Computed values

Within GGA-PBEsol, a (1 0 0)-oriented As4 B2 In3 P1 surface (space group Imm2, no. 44) (t_film = 3.8 Å) is found to have a surface energy γ of 0.44 J/m².